Computed values

crystal & symmetry & theory & result \\
\hline
AgBiCr$_{2}$O$_{8}$ & I$\bar{4}$, No. 82 & DFT (PBE) & crystallographic density D$_{x}$ 5.85 g/cm3; ΔE vs. competing phases 13 meV atom⁻¹; crystal binding energy relative to isolated atoms 4.64 eV per atom \\
B$_{4}$Mo$_{3}$TiV$_{2}$ & Amm2, No. 38 & r2SCAN meta-GGA & V/N 10.8 A^3/atom \\